DFT results

| formula | symmetry | functional | remark | result |
|---|---|---|---|---|
| orthorhombic InB$_{2}$N$_{3}$ | Fmm2 | rVV10 | - | volume of the unit cell (Z = 4) 272.4 Å³ |
| triclinic Na$_{3}$V$_{5}$Se$_{10}$ | P1 | r2SCAN | - | volume of the conventional unit cell 403.2 Å³; number of formula units Z 1 |
| cubic double perovskite barium zinc tungstate | - | PET-OMAD-S+D3(BJ) (machine-learned potential) | - | cell volume (40 atoms) 519.3 Å³ |
| rhombohedral SnHg$_{3}$ZnTe$_{5}$ | R3m | HSE06 | - | volume of the conventional unit cell (hexagonal axes) 1080 Å³; number of formula units Z 3 |
| hexagonal CrRu$_{2}$ | P6$_{3}$/mmc | PBEsol | - | unit cell volume 76.70 Å³; number of formula units Z 2; volume per atom 12.78 Å³ |
| rhombohedral Ti$_{2}$PTe$_{2}$ | R-3m | optB86b-vdW | - | conventional cell volume (hexagonal axes) 325.5 Å³; number of formula units Z 3 |
| monoclinic Zn$_{6}$SSe$_{5}$ | Cm | PBEsol | - | unit cell volume 524.8 Å³; number of atoms in the cell 24 |
| tetragonal AgMn$_{2}$AlO$_{4}$ | I-42m | PBEsol | not the ground state | cell volume 202.6 Å³; number of formula units Z 2 |
| tetragonal RuRhAg$_{2}$ | P4/mmm | PET-OMat-S (machine-learned potential) | - | unit cell volume (Z = 1) 65.05 Å³ |
| monoclinic SrCaSnPbTe$_{4}$ | P2/m | PET-OMAD-S (machine-learned potential) | - | cell volume V 267.1 Å³; number of atoms in the cell 8 |
| rhombohedral Ni$_{4}$AgCuSn$_{2}$ | R-3m | PBE | - | unit-cell volume (hexagonal axes) 344.2 Å³; number of atoms in the cell 24 |
| rhombohedral In$_{4}$Al$_{3}$P$_{3}$As$_{4}$ | R3m | PBE | - | unit cell volume (hexagonal axes) 1081 Å³; number of atoms in the cell 42 |
| orthorhombic Mg$_{3}$VN$_{3}$ | Cmcm | r2SCAN | - | cell volume (28 atoms) 332.9 Å³ |
| B2 AgSc | - | AM05 | - | volume of the unit cell 38.86 Å³; number of atoms in the cell 2 |
| tetragonal Ca$_{2}$Ni | I4/mcm | BEEF-vdW | - | unit cell volume (12 atoms) 322.0 Å³; volume per atom 26.83 Å³ |
| trigonal Ba$_{24}$Ir(BO$_{3}$)$_{8}$P$_{7}$ | P3m1 | r2SCAN | - | unit cell volume 1412 Å³; number of atoms in the cell 64 |
| cubic BaLa$_{3}$Pd | Pm-3m | WC | - | unit cell volume 194.3 Å³; number of formula units Z 1; volume per atom 38.86 Å³ |
| Hf2Pd2In | P4/mbm | r2SCAN | - | unit-cell volume 189.4 Å³; number of formula units Z 2 |
| cubic Ag$_{4}$SbBi | F-43m | r2SCAN+D3(BJ)-ATM | - | unit-cell volume (Z = 4) 501.6 Å³ |
| Mg2MnAu8 | C2/m | r2SCAN | - | unit-cell volume (Z = 2) 379.1 Å³ |
| Ti3Al | P63/mmc | EAM (force field) | - | conventional cell volume 137.6 Å³; number of atoms in the cell 8 |
| tetragonal Sr$_{4}$MgO$_{5}$ | I4/m | rigid-ion Morse (force field) | - | cell volume 311.5 Å³; number of atoms in the cell 20; volume per atom 15.57 Å³ |
| hexagonal KPtSb | P-6m2 | r2SCAN | - | unit cell volume 90.54 Å³; number of formula units Z 1 |
| monoclinic HfZrTa$_{2}$Si$_{2}$ | Cm | PET-MAD-S 1.6 (machine-learned potential) | - | cell volume V (12 atoms) 207.7 Å³; volume per atom 17.31 Å³ |
| Hf2ZrNi4Ge4 | Immm | r2SCAN | - | unit-cell volume 324.7 Å³; number of atoms in the cell 22 |
| orthorhombic Sr$_{3}$VHO$_{4}$ | Pmmm | r2SCANh | - | unit cell volume 125.3 Å³; number of atoms in the cell 9 |
| trigonal VHfWC$_{3}$ | P-3m1 | PET-OMAD-S (machine-learned potential) | - | conventional cell volume (Z = 2) 124.0 Å³ |
| cubic Fr$_{2}$KAmF$_{6}$ | Fm-3m | r2SCAN | - | cell volume 906.4 Å³; number of atoms in the cell 40; volume per atom 22.66 Å³ |
| rhombohedral Fe$_{4}$Co$_{8}$Ga$_{3}$Si | R-3m | r2SCAN | - | volume of the conventional unit cell (hexagonal axes) 541.4 Å³; number of atoms in the cell 48 |
| triclinic CF$_{5}$NS$_{2}$ | P-1 | rev-vdW-DF2 | doubtful: two programs disagree under rev-vdW-DF2 | cell volume (18 atoms) 263.7 Å³ |
| cubic Rb$_{2}$WCl$_{6}$ | Fm-3m | SevenNet-l3i5 (machine-learned potential) | - | unit cell volume 1086 Å³; number of formula units Z 4 |
| IrO2 | Pa-3 | mBEEF | - | unit cell volume (12 atoms) 115.5 Å³ |